* Al3BP3Sb [Amm2, #38]: HSE mean electron mass 0.34 m_e
* AgHS [Pmc21, #26]: GLLB-SC mean electron mass 0.31 m_e
* C14H14N2O4S [P-1, #2]: r²SCAN+rVV10 mean electron mass 46.00 m_e
* Na3Er2BiTe6 [C2/m, #12]: r²SCAN+rVV10 mean electron mass 0.81 m_e
* Hf3Br2Cl4 [P3m1, #156], -2.25% isotropic strain within the (0001) plane: r²SCAN+D3(BJ) mean electron mass 0.53 m_e
* C17H18BrO2P [P-1]: r²SCAN+rVV10 mean electron mass 4.40 m_e
* Ge2SeTe, two-dimensional structure: rMS-RPBEl (remark: doubtful) mean electron mass 0.33 m_e
* KSc(SeO3)2 [P63mc, #186]: r²SCAN mean electron mass 1.90 m_e
* CaPtTeO6 [P-31c, #163]: r²SCAN mean electron mass 4.00 m_e
* Cs3CdGe2Br9 [P-3m1, #164]: r²SCAN+rVV10 mean electron mass 0.22 m_e
* Cs4Y3NpSe8 [R-3m, #166]: r²SCAN+rVV10 mean electron mass 0.52 m_e
* RbSeS2 [P1]: MGGAC mean electron mass 0.84 m_e
* MnThBr6 [P-31m]: r²SCAN+U+rVV10 mean electron mass 7.50 m_e
* KCuF5 [Immm, #71]: r²SCAN mean electron mass 0.83 m_e
* aluminum nitride (AlN), +3.38% shear deformation between [11-20] and [1-100]: r²SCAN mean electron mass 0.31 m_e
* RbAgI2 [Cmcm, #63]: r²SCAN+rVV10 mean electron mass 0.32 m_e
* BiNbO4 [Cmc21], -1% uniaxial strain along [010]: r²SCAN (remark: doubtful: the result may have an error that comes from the set-up or the analysis) mean electron mass 0.85 m_e
* NiGa2TeO6 [C2/c]: r²SCAN+U mean electron mass 2.40 m_e
* CsSrP [P4/nmm, #129]: SCAN mean electron mass 0.28 m_e
* Ba3Ge2As4 [P21/c, #14]: HSE06 with spin-orbit coupling where it matters, over all directions mean electron mass 0.72 m_e
* PbNiUO6 [P312]: r²SCAN+U mean electron mass 1.80 m_e
* C18H16Cl2N4Pd [P-1, #2]: rVV10 (remark: doubtful) mean electron mass 8.05 m_e
* C14H12Br4 [P-1, #2], P = 1 GPa: r²SCAN+D3(BJ)-ATM mean electron mass 0.94 m_e
* K2ThTeO6 [Fm-3m, #225]: r²SCAN mean electron mass 0.67 m_e